Calculated properties

Compound, Theory, Remark, Result
Zn/AlGaSb2(110) interface, r²SCAN with HSE06 band edges, this method failed a lab check: a barrier's change between two contacts on one III–V crystal; this method failed a lab check: a barrier's change between two nitrides or other such compounds on Si or Ge, electron barrier 0.502 eV; hole barrier 0.346 eV
cubic LaSe(100) on top of cubic LaP(100), r²SCAN+rVV10, this method failed a lab check: work of separation, work of separation 1.76 J/m²